Computed values

formula; symmetry; method; remark; result
monoclinic BiAg₂LaS₄; P2/m; PBEsol; -; conventional cell volume (Z = 1) 173.2 Å³
orthorhombic CrNbZrN₃; Imm2; PBEsol; -; "volume of the unit cell (Z = 2) 124.1 Å³; volume per atom 10.35 Å³"
Y2Rh2Sb; Immm; PET-OMat-S (machine-learned potential); -; volume of the conventional unit cell (10 atoms) 213.7 Å³
hexagonal Ni₂S₃O₉; P6₃/m; PBE+U; -; unit-cell volume (28 atoms) 401.0 Å³
tetragonal MgNaAs; P4/nmm; PET-OMAD-S+D3(BJ) (machine-learned potential); -; "unit-cell volume 128.6 Å³; number of formula units Z 2"
antiperovskite Ni₃MgC; -; revPBE+D3; -; cell volume (Z = 1) 53.25 Å³
hexagonal BeNaN; P6₃/mmc; PBEsol; -; unit-cell volume (Z = 2) 59.91 Å³
trigonal BiInBa; P3m1; rSCAN; -; "cell volume V 114.9 Å³; number of formula units Z 1"
LiCd2GaTe4; I-42m; r2SCAN; -; "unit-cell volume 523.4 Å³; number of formula units Z 2"
spinel WNa₂O₄; -; r2SCAN+rVV10; -; "cell volume V 737.5 Å³; number of atoms in the cell 56"
rhombohedral Cd₁₇K₂; R-3m; PBEsol; -; "cell volume V (hexagonal axes, Z = 3) 1325 Å³; volume per atom 23.24 Å³"
Sr2NiAuP2; P-6m2; PET-OMat-S (machine-learned potential); -; "volume of the unit cell 132.2 Å³; number of formula units Z 1"
cubic IrV₂Ti; F-43m; r2SCAN; -; "unit cell volume 226.2 Å³; number of atoms in the cell 16"
monoclinic ZrCr₂ZnSe₆; P2/m; r2SCAN+rVV10; -; "cell volume V 1774 Å³; number of formula units Z 8"
rhombohedral CoNiY₂O₆; R-3; r2SCAN+U; -; unit cell volume (hexagonal axes, Z = 3) 318.0 Å³
monoclinic Ti₃Hf₂B₂C₃; Cm; PET-OMat-S (machine-learned potential); -; "unit cell volume (20 atoms) 235.0 Å³; volume per atom 11.75 Å³"
B20 CoSi; P2₁3; PBE; -; "unit cell volume 86.82 Å³; number of formula units Z 4"
trigonal AlGaInSb₃; P3m1; PBE+D2; -; "cell volume 181.5 Å³; number of formula units Z 1"
rhombohedral GaAlIn₂S₆; R3; PBE+D3; -; "unit-cell volume (hexagonal axes) 600.5 Å³; number of formula units Z 3"
rhombohedral ZnMnTe₂; R3m; LDA; not the ground state; volume of the conventional unit cell (hexagonal axes, Z = 3) 333.0 Å³
cubic PbSr₆O₈; Fm-3m; r2SCAN; -; unit cell volume (60 atoms) 1064 Å³
monoclinic Ta₃SbN₄O₄; Cm; PBEsol; -; "unit cell volume 326.2 Å³; number of atoms in the cell 24"
hexagonal Rh₁₂Y₂Ge₇; P-6; r2SCAN; -; "unit cell volume (Z = 1) 327.0 Å³; volume per atom 15.57 Å³"
cubic GaTi₃C; Pm-3m; PBEsol; -; "volume of the unit cell 69.82 Å³; number of atoms in the cell 5; volume per atom 13.96 Å³"
orthorhombic NiTaGe₂Si₂; F222; LDA; -; "unit cell volume (24 atoms) 342.3 Å³; volume per atom 14.26 Å³"
tetragonal RbI₂; I4/mmm; r2SCAN+rVV10; -; "unit cell volume (Z = 4) 565.4 Å³; volume per atom 47.12 Å³"
rhombohedral ZnCo₂Ba₂; R-3m; r2SCAN; -; cell volume V (hexagonal axes, 15 atoms) 436.4 Å³
trigonal Na₂SO₃; P-3; r2SCAN; -; volume of the conventional unit cell (Z = 2) 156.7 Å³
cubic ScBa₂SbO₆; Fm-3m; PET-OMAD-S (machine-learned potential); -; "volume of the unit cell 551.5 Å³; number of formula units Z 4; volume per atom 13.79 Å³"
tetragonal AgSrF₄; I4/mcm; PET-MAD-S 1.6 (machine-learned potential); -; "cell volume 369.4 Å³; number of atoms in the cell 24"
rhombohedral Mg₂Pb₅Se₂Te₅; R3m; r2SCAN; -; "unit cell volume (hexagonal axes) 1293 Å³; number of formula units Z 3"
NiScF7; P21; r2SCAN; -; "unit cell volume 206.8 Å³; number of atoms in the cell 18"